orthorhombic Ba6ScAl3O12 (Amm2, orthorhombic) | r2SCAN meta-GGA | volumetric mass density: 5.648 g/cc | nearest-neighbor distance averaged over all atoms: 2.131 Å | length of lattice vector a: 5.566 Å | b: 5.567 Å | cell length c: 21.67 Å | average distance d_avg from Al to the 5 nearest atoms: 1.937 Å
orthorhombic NbVSi (Pnma, orthorhombic) | r2SCAN meta-GGA | magnitude of CQ(V): 3.60 MHz | highest zero-field quadrupole resonance frequency of the V nuclei: 0.770 MHz | Vzz(Si): -1.35 ×10²¹ V/m² | EFG asymmetry parameter η at the Si site: 0.42
tetragonal TlCu4S3 (P4/mmm, tetragonal) | r2SCAN meta-GGA | thallium 6s density of states at the Fermi energy per eV per thallium atom: 0.034 | thallium 6p density of states at the Fermi energy per eV per thallium atom: 0.037 | copper 3d density of states at the Fermi energy per eV per copper atom: 0.40 | sulfur 3p density of states at the Fermi energy per eV per sulfur atom: 0.59
melt-quenched amorphous La2O3, Ti on the La site (Ti_La), mean over sites | HSE06 hybrid DFT (remark: this method failed its lab check; a learned potential made the glass) | trap level Et − Ev (+/0): 3.61 eV | trap depth Ec − Et (+/0): 1.15 eV | trap level Et − Ev (0/-): 4.15 eV | trap depth Ec − Et (0/-): 0.61 eV
orthorhombic Sr2CaGa2Ge2 (Immm, orthorhombic) | r2SCAN meta-GGA | worst-axis resistivity scaling figure of merit ρ0 × λ: 230 ×10⁻¹⁶ Ω m²
indium replacing germanium or silicon at the interface of PtSi(110) on Si0.5Ge0.5(111), 0.63×10¹⁴ per cm² | r2SCAN meta-GGA (remark: the Fermi level reaches a band edge; an idealized interface; this method failed its lab check) | n-SBH shift relative to the undoped interface: -0.01 eV
tetragonal ordered Hg0.25Cd0.75Te (I-42m, tetragonal), Hg vacancy (V_Hg) | r2SCAN+rVV10 with HSE06 band edges | N_unpaired (q = -1): 1 | N_unpaired (q = -2): 0.00
tetragonal CaIn2Sb (P4/mmm, tetragonal) | HISS | average DOS within approximately ±0.2 eV of the Fermi level: 0.379 states/eV per atom
trigonal LiMgO(10-10) surface (P-3m1, trigonal) | r2SCAN meta-GGA | WF: 3.1 eV
monoclinic Ag3TiBr2F6 (C2/m, monoclinic) | r2SCAN meta-GGA | silver 4d density of states at the Fermi energy per eV per silver atom: 0.74 | titanium 3d density of states at the Fermi energy per eV per titanium atom: 0.045 | bromine 4p density of states at the Fermi energy per eV per bromine atom: 1.01 | fluorine 2p density of states at the Fermi energy per eV per fluorine atom: 0.059
tetragonal NbTe4 (P4/mcc, tetragonal), +2.25% uniaxial strain along [001], other dimensions held | r2SCAN meta-GGA | strain energy: 4.189 meV per atom | uniaxial normal stress (compression negative): 1.983 GPa
cubic Rb2TlRhF6 (Fm-3m, cubic) | optB88-vdW | frequency of the lowest Γ-point optical mode (negative values denote imaginary frequencies): -76.73 cm^-1
Y6IrO12 (R-3), (0001) surface | r2SCAN meta-GGA | valence band maximum below the vacuum level: 5.8 eV
Sr2AgBr5 (C2/c) | r2SCAN+rVV10 shifted to the HSE06 gap | refractive index n at 17° from [100] (λ = 589 nm): 1.95 | refractive index at 589 nm for light polarized along b: 1.95 | refractive index (589 nm, 11° from c): 1.97
triclinic Bi3W2SbO12 (P1, triclinic) | r2SCAN meta-GGA | energy above the hull (EAH): 8 meV per atom | crystal binding energy relative to isolated atoms: 5.13 eV per atom | volumetric mass density: 8.69 g/cc | formation energy with SOC: -1.745 eV per atom
melt-quenched amorphous LaAlO3, Sn on the Al site (Sn_Al) | HSE06 hybrid DFT (remark: this method failed its lab check; a learned potential made the glass) | standard deviation of the (+1/0) trap level above EV among sites: 0.36 eV | standard deviation of the (0/-1) trap level above EV among sites: 0.38 eV | standard deviation of the (+1/-1) trap level above EV among sites: 0.29 eV
ZrAu6Zn (C2/m) | r2SCAN meta-GGA | volume-normalised absorption cross-section of a small spherical particle in water over 400–700 nm: 13 μm²/μm³ | volume-normalised absorption cross-section of a small spherical particle in water over 700–1350 nm: 4.1 μm²/μm³
FrAg2CuSe2 (C2/m) | HSE06+BSE | binding energy of the first direct exciton: 0.513 eV | energy of the first bright exciton: 2.486 eV
triclinic CsAg2TiCl8 (P-1, triclinic) | r2SCAN+rVV10 | Vzz(Cs): 5.93 ×10²¹ V/m² | EFG asymmetry parameter η at the Cs site: 0.52 | magnitude of CQ(Cs): 0.492 MHz | highest zero-field quadrupole resonance frequency of the Cs nuclei: 0.103 MHz | Vzz(Ag): -2.87 ×10²¹ V/m² | EFG asymmetry parameter η at the Ag site: 0.96
monoclinic LaCoB5O10 (P21/c, monoclinic) | r2SCAN+U | n(La 5d) per atom summed over filled states: 1.1 | lanthanum 5d band centre (filled states only, valence band top at zero): -3.36 eV | n(La 4f) per atom summed over filled states: 0.2 | lanthanum 4f band centre (filled states only, valence band top at zero): -2.39 eV | n(Co 3d) per atom summed over filled states: 7.2 | cobalt 3d band centre (filled states only, valence band top at zero): -2.38 eV
rhombohedral Sn2Si6C7Ge (R3m, rhombohedral) | PET-OMAD-S (machine-learned potential) | incompressibility: 162 GPa
rhombohedral CaCu4Sb2 (R-3m, rhombohedral) | r2SCAN meta-GGA | E_form: -0.3 eV per atom
monoclinic AgGaAl2 (C2/c, monoclinic) | r2SCAN meta-GGA | ε″ (interband, 0.5 eV): 119 | ε″ (interband, 0.75 eV): 84 | ε″ (interband, 1 eV): 58 | ε″ (interband, 1.25 eV): 42 | ε″ (interband, 1.5 eV): 35 | ε″ (interband, 2 eV): 26
cubic HfTaV4 (F-43m, cubic) | r2SCAN meta-GGA | lightness (L*): 84 | color coordinate a*: -4 | b* (CIELAB color): 1 | CIE 1976 a,b chroma: 4